Simulation summary

## matlockite-type BaFI
DFT-LDA results
conventional cell volume (6 atoms): 160.3 Å³